DFT results

We ran DFT-PBEsol on Cd₃HgSb₄As₄ [#160] and found that its cell volume (hexagonal axes) is 879.6 Å³ and its number of formula units Z is 3.
When L21 Ni₂TaAl is calculated with r2SCAN+D4, the conventional cell volume is 207.7 Å³ and the number of formula units Z is 4.
We ran DFT (LDA) on GaSiGe₂ [#3] and found that its cell volume is 68.20 Å³, its number of atoms in the cell is 4 and its volume per atom is 17.05 Å³.
We ran r2SCAN+D3(BJ) on C₆H₁₂N₃OP [#160] and found that its cell volume V (hexagonal axes, 69 atoms) is 532.3 Å³.
When Cd₃HgSb₄P₄ [#160] is calculated with DFT-PBEsol, the volume of the conventional unit cell (hexagonal axes) is 815.1 Å³, the number of formula units Z is 3 and the volume per atom is 22.64 Å³.
When 3R-WS2 [R3m] is calculated with GFN1-xTB (tight binding), the volume of the unit cell (hexagonal axes, 9 atoms) is 152.5 Å³ and the volume per atom is 16.95 Å³.
We ran MACE-MPA-0 (machine-learned potential) on Ca₂RuCuO₆ [#146] and found that its unit cell volume (hexagonal axes) is 356.8 Å³ and its number of formula units Z is 3.
When Zr₆Tc₅Au [#71] is calculated with DFT-r2SCAN, the unit-cell volume is 430.3 Å³ and the number of formula units Z is 2.